At the HSE06 level, MnCuYGe2 in I-4m2 shows a total magnetic moment of 3.99 μB/formula unit.

According to PBEsol, Al5Cu3Co in P2/m has a magnetic moment of 0.49 μB per formula unit.

According to PBEsol, HgFe3C in Pm-3m (remark: another spin order may be lower) has a total spin moment of 6.53 μB/formula unit.

At the PBE level, Pt6FeMn in P4/mmm shows a magnetic moment of 8.92 μB per formula unit.

At the HSE06 level, Zr4SrO9 in P4/n shows a net magnetic moment of 0.00 μB per formula unit.

At the r2SCAN+rVV10 level, Hg8Cd7RuTe8Se8 in P1 shows a total spin moment of 0.00 μB per formula unit.

At the vdW-DF-cx level, spessartine (Al2Mn3Si3O12) (remark: in its own antiferromagnetic order) shows a magnetic moment of 0.00 μB/formula unit.

At the r2SCAN+rVV10 level, ReCr2Li4O7 in P1 shows a net magnetic moment of 3.00 μB per formula unit.

At the r2SCAN level, NiFe3 in Pm-3n shows a total magnetic moment per formula unit of 9.15 μB.

According to r2SCAN+rVV10, Ti6RbCl7 in P3 has a magnetic moment of 0.00 μB/formula unit.

At the r2SCANh level, barium nitride hydride in R-3m shows a net magnetic moment of 0.00 μB per formula unit.

According to r2SCAN+U, MoNaSiO5 in C2/c has a magnetic moment of 1.00 μB per formula unit.

At the r2SCANh level, boron oxide in P3_2 shows a net magnetic moment of 0.00 μB per formula unit.

According to r2SCAN, 14H-silicon carbide in P3m1 has a net magnetisation per formula unit of 0.00 μB.

According to PBE+D3(BJ), AsVSe2Te2 in P2/m has a net moment of 0.00 μB/formula unit.

According to r2SCAN, V2Ti2ThLa3O12 in P1 has a magnetic moment per formula unit of 0.00 μB.

According to HSE06, TaSmNaKO5 in P4/nmm (remark: other calculations of this phase find no net moment) has a magnetic moment per formula unit of 5.00 μB.

According to PBE, K6NiBi5 in Pmmn has a magnetic moment of 0.00 μB/formula unit.

According to SCAN+rVV10, FePt2Co2 in Imm2 (remark: another spin order may be lower) has a magnetic moment per formula unit of 7.33 μB.

At the HSE06 level, AcLaO3 in P3m1 shows a magnetic moment of 0.00 μB/formula unit.

According to N12, NiCuO2 in Pmmm has a magnetic moment per formula unit of 0.00 μB.

At the PBEsol level, MnLaSi2 in Cmcm (remark: other calculations of this phase find no net moment) shows a total spin moment of 1.83 μB per formula unit.

At the r2SCAN level, Pb2OIF in Cmme shows a total magnetic moment per formula unit of 0.00 μB.

At the HSE06 level, RhKCsF6 in P3m1 (remark: another spin order may be lower) shows a net moment of 1.00 μB/formula unit.

At the r2SCANh level, CdBe15Te8S8 in C2 shows a total spin moment of 0.00 μB per formula unit.

According to r2SCAN, CuPt3Fe2 in P4/mmm has a net magnetic moment of 7.20 μB/formula unit.

At the r2SCAN level, KPb2OsO6 in P21/c shows a total spin moment of 1.0 μB per formula unit.

According to r2SCAN, NpNaN2 in C2/m has a magnetic moment of 0.00 μB/formula unit.

At the PBE level, Sn2NiPd2 in I4_1/amd shows a net magnetisation per formula unit of 0.00 μB.

At the r2SCAN+rVV10 level, Cs3Sn2O3Br in P-3m1 shows a net magnetic moment of 0.00 μB per formula unit.

At the PBE level, NbMnN in I-4m2 (remark: another spin order may be lower) shows a total spin moment of 2.60 μB per formula unit.

At the HSE06 level, CdBiO2I in P2_1/m shows a net magnetisation per formula unit of 0.00 μB.